DFT results

formula, symmetry, theory, result
trigonal As2CaMg2, P-3m1, r2SCAN, highest longitudinal-optic (LO) polar mode frequency 313 cm-1
D023-Ga3Zr, I4/mmm, r2SCAN, bandwidth of hyperbolic dispersion 0.00 eV; chroma in the L*a*b* color space 2; lightness in CIE L*a*b* colour space 82; red–green coordinate a* -2; CIE b* 0.0; lowest principal plasma energy 3.65 eV